AgCuIn2Te4 [I-42m] by N12 => G_VRH 17.49 GPa, polycrystalline Young's modulus (Hill) 46.19 GPa, elastic modulus C11 57.71 GPa, elastic modulus C12 36.12 GPa, elastic modulus C13 35.57 GPa, elastic modulus C33 56.83 GPa
Co8LiZn3Ge4 [I4/mmm] by PET-OMat-S (machine-learned potential) => G_VRH 65.08 GPa, polycrystalline Young's modulus (Hill) 170.4 GPa, highest Γ-point phonon frequency of the simulation cell 433.7 1/cm, ΔH_mix relative to Co2ZnGe (P4/mmm) and Co2LiGe (P4/mmm) -26.73 meV per atom, isotropic Poisson ratio (VRH) 0.309, polycrystalline longitudinal elastic wave velocity v_l 5.282 km/s